Formula; Space group; Functional; Result
SrInGaS4; I222; GGA-PBEsol; "unit cell volume 336.5 Å³; number of formula units Z 2; volume per atom 24.04 Å³"
In3Bi3Se3S5; P1; GGA-PBEsol; "unit cell volume 387.4 Å³; number of atoms in the cell 14"